1. AlNi2V2 (I4/mmm): DFT-PBE largest site-resolved magnetic moment 0.18 μB, spontaneous magnetization 0.08 T, spin polarization ratio at the Fermi energy (absolute value) 38 %, ferromagnetic stabilization energy relative to the lowest competing magnetic order 0.0 meV per magnetic atom